Computed values

Within DFT-r2SCAN, Ge4Os5Zn (space group P4/mmm, tetragonal) is found to have a unit cell volume (10 atoms) of 138.3 Å³.
NiS4Zr2 (space group C2/m, monoclinic) was studied in DFT-r2SCAN, where its cell volume equals 258.2 Å³ and its number of atoms in the cell equals 14.
Within HISS+SOC, BaSrNi2O6 (space group P-6m2) is found to have a unit-cell volume of 124.0 Å³ and a number of formula units Z of 1.
Within r2SCANh, AlIn2P3 (space group I-4m2, tetragonal) is found to have a cell volume V of 284.6 Å³, a number of formula units Z of 2 and a volume per atom of 23.72 Å³.